Calculated properties

Na<sub>2</sub>TiO<sub>3</sub> (space group C2/c)
functional: r2SCAN shifted to the HSE06 gap
589 nm index of refraction with vibration direction approximately normal to (100): 1.72
n (λ = 589 nm, E at 9° to c): 1.83
n (E ∥ b, λ = 589 nm): 1.85

Ba<sub>2</sub>BiO<sub>4</sub> (space group C2)
functional: r2SCAN shifted to the HSE06 gap
RI at 589 nm (along c): 0.81
n (E ∥ b, λ = 589 nm): 0.80
refractive index at 589 nm normal to the bc plane: 2.25

Li4V5O10 (space group P1)
functional: r2SCAN+U shifted to the HSE06 gap
index of refraction at 589 nm along a principal axis tilted 35° from a: 2.19
589 nm refractive index along an indicatrix axis inclined at 25° to b: 2.33
n (λ = 589 nm, E at 26° to c): 2.99

Li<sub>3</sub>SbS<sub>3</sub> (space group Pna2<sub>1</sub>)
functional: r2SCAN shifted to the HSE06 gap
refractive index along the a axis at 589 nm: 2.33
n (E ∥ b, λ = 589 nm): 2.49
RI at 589 nm (along c): 2.57

Li2Y2USe6 (space group C2/m, #12)
functional: r2SCAN+rVV10 shifted to the HSE06 gap
refractive index along c* at a wavelength of 589 nm: 2.37
index of refraction at 589 nm along a principal axis tilted 24° from a: 2.53
589 nm refractive index along an indicatrix axis inclined at 24° to b: 2.54

LiNbO<sub>3</sub> (space group C2/m)
functional: r2SCAN shifted to the HSE06 gap
n (λ = 589 nm, E at 28° to c): 1.96
index of refraction at 589 nm along a principal axis tilted 16° from a: 2.11
n (E ∥ b, λ = 589 nm): 2.12
experiment: LiNbO3 (R3c): refractive index = 2.2 (at 1500 nm, in the basal plane)

K2ZrS3 (space group Cmcm)
functional: r2SCAN+rVV10 shifted to the HSE06 gap
refractive index along the a axis at 589 nm: 2.14
n (E ∥ b, λ = 589 nm): 2.22
RI at 589 nm (along c): 2.41

C<sub>18</sub>H<sub>8</sub>Cl<sub>4</sub>O<sub>2</sub> (space group C2/c)
functional: r2SCAN+rVV10 shifted to the HSE06 gap
index of refraction at 589 nm along a principal axis tilted 45° from a: 1.67
n (E ∥ b, λ = 589 nm): 1.91
n (λ = 589 nm, E at 15° to c): 1.99